Simulation summary

Task: estimate the PET-OMat-S (machine-learned potential) result for tetragonal IrW2Ti (space group #131).
Answer: volume of the conventional unit cell (8 atoms) 125.7 Å³